Compound	Symmetry	Theory	Result
Ta₃NbRe₂	No. 123	PBEsol	cell volume 98.66 Å³; number of formula units Z 1
TiAl₆	No. 12	EAM (force field)	unit cell volume 236.7 Å³; number of formula units Z 2; volume per atom 16.91 Å³
CoFe	No. 65	PBEsol	conventional cell volume 43.51 Å³; number of atoms in the cell 4; volume per atom 10.88 Å³
Cd₂Zn₃STe₄	No. 160	PBEsol	cell volume (hexagonal axes) 855.9 Å³; number of formula units Z 3; volume per atom 28.53 Å³
Al5Ga	Cmmm	r2SCAN+D3(BJ)	unit cell volume (Z = 2) 188.5 Å³
Sr₂YGeSe₅	No. 36	r2SCAN+rVV10	conventional cell volume 977.8 Å³; number of atoms in the cell 36
Si2O2NF	Cc	optB86b-vdW	volume of the unit cell 312.0 Å³; number of formula units Z 4
Ti₄RhCu₃	No. 99	HSE06	volume of the conventional unit cell (8 atoms) 115.6 Å³; volume per atom 14.45 Å³
Ta₃TiCo₂	No. 42	vdW-DF3-opt2	conventional cell volume 358.9 Å³; number of atoms in the cell 24
2H-silver aluminate	-	PET-MAD-S 1.6 (machine-learned potential)	volume of the unit cell (Z = 2) 88.18 Å³
HfSn₂S₆	No. 148	optB86b-vdW	unit cell volume (hexagonal axes) 621.4 Å³; number of atoms in the cell 27
CdGeAs2	C2	PET-MAD-S 1.6 (machine-learned potential)	unit cell volume 203.2 Å³; number of atoms in the cell 8
HgZnTeSe	No. 160	SevenNet-l3i5 (machine-learned potential)	volume of the conventional unit cell (hexagonal axes) 362.7 Å³; number of formula units Z 3; volume per atom 30.23 Å³
Ag2ZnGeS4	I-42m	r2SCAN50	volume of the unit cell 342.9 Å³; number of formula units Z 2
HfZrO4	R-3m	optB88-vdW	unit cell volume (hexagonal axes) 196.0 Å³; number of atoms in the cell 18
Li₃Ti₃V₅Co₈Ge₈	No. 160	r2SCAN	volume of the conventional unit cell (hexagonal axes, 81 atoms) 1050 Å³